Simulation summary

crystal & symmetry & system & theory & average surface energy [J/m2] & mean direction-averaged surface stress (tensile positive) [N/m] \\
\hline
Y₅CaSe₆(001) surface & #12 & CaY₂-terminated, with 3 Se beneath and, on the other side, terminated by 3 Se, with 3 Y beneath & r2SCAN & 1.03 & 0.3 \\
ordered Hf₀.₅Ti₀.₅CuSi₂(001) surface & #99 & terminated by 2 Cu, with Si and Hf beneath and, on the other side, Si-terminated, with Ti beneath & r2SCAN & 2.03 & 2.1 \\
ordered Mg₀.₂Zn₀.₈S(10-10) surface & #156 & Mg₂Zn₃S₅-terminated, with Zn₅S₅ beneath and, on the other side, Zn₅S₅-terminated, with Mg₂Zn₃S₅ beneath & r2SCAN & 0.51 & 0.1 \\
Sn₃Ba₅(112) surface & #140 & terminated by 2 Ba, with Ba beneath and, on the other side, Ba-terminated, with 2 Ba beneath & r2SCAN & 0.49 & 0.6 \\